r2SCAN gives Ta$_2$S$_3$ (P6$_3$22) an ab-plane hole mass of 0.68 m0 and a hole effective mass along [001] of 0.59 m0.
r2SCAN with HSE06 band edges predicts that the point defect F$_{O}$ in Mg$_5$(BO$_3$)$_3$F (Pnma) (position 8d, fractional coordinates 0.01, 0.14, 0.81, growth limit with the lowest E$_{form}$ for this defect) has a ΔE$_f$(q = +1) with the Fermi energy at the VBM of -2.59 eV, a ΔE$_f$(q = 0) with the Fermi energy at the VBM of 2.79 eV and a ΔE$_f$(q = -1) with the Fermi energy at the VBM of 7.43 eV.
r2SCAN predicts that the (100) facet of Y$_2$PdGa (P2$_1$/m) (terminated by Pd over Y) has a mean of the two principal surface stresses (tension positive) of -0.4 N/m.
r2SCAN predicts that Sr$_2$InGaS$_5$ (Cmc2$_1$) has a mean onsite force constant of the strontium atoms of 74 N/m, a mean onsite force constant of the indium atoms of 122 N/m, a mean onsite force constant of the gallium atoms of 178 N/m and a mean onsite force constant of the sulfur atoms of 109 N/m.